Computed values

Pb$_4$SnSe$_2$Te$_3$ (space group R3m, no. 160), at p = 4 GPa by DFT-PBEsol (remark: doubtful: the gap is so narrow that the bands may be crossed or inverted) → calculated minimum direct energy gap 0.093 eV
Sc3BiSe4Te2 (space group Cm) by r2SCAN0 → calculated minimum direct energy gap 2.548 eV